Simulation summary

* CaZn3Al2 (space group Cmcm): r²SCAN absolute value of eQV_zz/h at the aluminum nucleus 4.33 MHz, maximum aluminum nuclear quadrupole resonance (NQR) frequency 1.24 MHz
* Ca2MoNbO6 (space group C2/m): r2SCAN+U absolute value of eQV_zz/h at the niobium nucleus 10.8 MHz, maximum niobium nuclear quadrupole resonance (NQR) frequency 1.79 MHz, main component Vzz of the EFG tensor at Mo -2.04 ×10²¹ V/m², ηQ(Mo) 0.51, absolute value of eQV_zz/h at the molybdenum nucleus 1.08 MHz, maximum molybdenum nuclear quadrupole resonance (NQR) frequency 0.311 MHz
* Mn4Pd4Pt5 (space group I4/m): r²SCAN absolute value of eQV_zz/h at the palladium nucleus 39.4 MHz, maximum palladium nuclear quadrupole resonance (NQR) frequency 10.7 MHz
* GaNY2Zr (space group P4/mmm): r²SCAN absolute value of eQV_zz/h at the nitrogen nucleus 0.761 MHz, maximum nitrogen nuclear quadrupole resonance (NQR) frequency 0.570 MHz
* As2SbSe6 (space group C2/c): r2SCAN+rVV10 absolute value of eQV_zz/h at the arsenic nucleus 68.0 MHz, maximum arsenic nuclear quadrupole resonance (NQR) frequency 34.2 MHz
* La2PdPt4Sb3 (space group P-4m2): r²SCAN absolute value of eQV_zz/h at the palladium nucleus 49.8 MHz, maximum palladium nuclear quadrupole resonance (NQR) frequency 14.9 MHz
* NaMgBr2Cl (space group Cmcm): r²SCAN absolute value of eQV_zz/h at the magnesium nucleus 0.730 MHz, maximum magnesium nuclear quadrupole resonance (NQR) frequency 0.210 MHz, main component Vzz of the EFG tensor at Br -12.8 ×10²¹ V/m², ηQ(Br) 0.32, absolute value of eQV_zz/h at the bromine nucleus 95.9 MHz, maximum bromine nuclear quadrupole resonance (NQR) frequency 48.8 MHz
* Ag5In4Sr2 (space group Fmmm): r²SCAN absolute value of eQV_zz/h at the indium nucleus 215 MHz, maximum indium nuclear quadrupole resonance (NQR) frequency 35.7 MHz